{"compound": "Mg6O5S", "space_group": "P2/m", "system": "-1.5% uniaxial strain along [010]", "method": "DFT (PBEsol)", "maximum first-shell Mg–neighbour separation r_max [angstrom]": 2.354, "average transverse strain [%]": 0.352}